Calculated properties

r2SCAN+SOC run on TiTaWAl5 [P4/mmm] finished: cell volume = 126.0 Å³, number of formula units Z = 1
DFT-r2SCAN run on Cu7Na3S7 [No. 160] finished: conventional cell volume (hexagonal axes) = 868.0 Å³, number of formula units Z = 3, volume per atom = 17.02 Å³